Simulation summary

RaCl4 (C2/m, No. 12) was studied in r2SCAN+rVV10 shifted to the HSE06 gap, where its n at 589 nm along the indicatrix axis 60° from the crystallographic c axis equals 1.72, its n (E ∥ b, λ = 589 nm) equals 1.76 and its index of refraction at 27° to the a-axis for a wavelength of 589 nm equals 2.75.

TiGeO4 (I-4m2) (-3.6% biaxial strain in the (110) plane, other dimensions held) was studied in SG4, where its calculated E_gap equals 2.47 eV.

Within r2SCAN+rVV10, YRh2(111) on top of Zr2Ni(110) is found to have a work of separation (WoS) of 4.61 J m⁻², a closest atomic contact across the interface of 2.51 Å and a contact potential difference Φ(YRh2) − Φ(Zr2Ni) of -0.23 eV.

Within r2SCAN with spin–orbit coupling, electrons in Ag2HgSnTe2S2 (C2) (remark: The undoped crystal's own electrons and holes change the coefficient by 10 μV/K or more up to 10¹⁸ per cm³ at 600 K and up to 10¹⁹ at 900 K, and the second set's often at heavier doping and lower temperature too. Those values hang on the gap, and on giving electrons and holes the same relaxation time. r2SCAN usually makes a gap too narrow. HSE06 gives these bands a gap of 0.58 eV) is found to have a maximum S²σ/τ at room temperature for abs(S) ≥ 100 μV/K of 0.95 ×10¹⁰ W/(m K² s) and a maximum S²σ/τ at 600 K for abs(S) ≥ 100 μV/K of 3.0 ×10¹⁰ W/(m K² s).

LiNiPtO4 (Imma, No. 74) was studied in r2SCAN+U, where its hull distance equals 0.0 meV atom⁻¹, its crystallographic density Dx equals 7.30 g/cc and its formation energy per atom including spin-orbit coupling equals -1.247 eV/atom.

Rh3PtAl4 (P4/mmm, No. 123) was studied in LAK, where its cell volume per atom equals 13.9 Å³/atom.

Within r²SCAN, Cu2Al2SeS3 (C2, No. 5) (evaluated at temperature T = 300 K) is found to have a median MFP of heat-carrying phonons of 200 nm, a median vg of heat-carrying phonons of 2.9 km/s and a median phonon lifetime (heat-carrying modes) of 64 ps.

SiAsSe (Pnna) was studied in HSE06, where its high-frequency dielectric constant ε∞ equals 7.35, its refractive index equals 2.71, its double refraction equals 0.472, its normal-incidence reflectivity from ε∞ equals 0.213 and its electronic polarizability volume equals 11.9 Å³ per formula unit.

Within r²SCAN, La2MnNiGe4 (Amm2) is found to have a net magnetic moment μ of 0.00 μB/atom.

HfTaCo (Fmmm, No. 69) was studied in r²SCAN, where its Re(ε) at 633 nm equals -4.7 and its Im(ε) at 633 nm equals 26.

Within r2SCAN with spin–orbit coupling, electron transport in grumiplucite (Bi2HgS4) (remark: The undoped crystal's own electrons and holes change the coefficient by 10 μV/K or more up to 10¹⁸ per cm³ at 900 K, and the second set's often at heavier doping and lower temperature too. Those values hang on the gap, and on giving electrons and holes the same relaxation time. r2SCAN usually makes a gap too narrow. HSE06 gives these bands a gap of 1.35 eV) is found to have a Seebeck coefficient at room temperature and a carrier concentration of 1e+18 cm⁻³ of -367 uV/K, a Seebeck coefficient at room temperature and a carrier concentration of 1e+19 cm⁻³ of -182 uV/K and a Seebeck coefficient at room temperature and a carrier concentration of 1e+20 cm⁻³ of -67 uV/K.

Rb4B9S9 (P-1, No. 2) was studied in r²SCAN, where its hole effective mass at 11° from [10−1] equals 3.7 m₀ and its hole effective mass at 24° from [110] equals 8.5 m₀.

A neutral Ca-site vacancy (VCa) (site 2 of 2) in Ca2MnTaO6 (P2_1/m, No. 11) (40 atoms per supercell) was studied in r²SCAN, where its mean outward relaxation of the nearest neighbours around the defect equals 0.129 Å and its largest displacement magnitude among host-lattice atoms equals 0.229 Å.

La2Ir4AlSn3 (P-4m2, No. 115) was studied in r²SCAN, where its cell volume per atom equals 21.2 Å³/atom.

CaAg2GaF8 (P2/m, No. 10) was studied in HSE06, where its calculated minimum vertical gap between the valence and conduction bands equals 0.97 eV.

Within r2SCAN+rVV10, Zr3O(10-11) on top of ZnAs(001) is found to have a closest atomic contact across the interface of 2.53 Å and a potential step due to the interface dipole of -1.15 eV.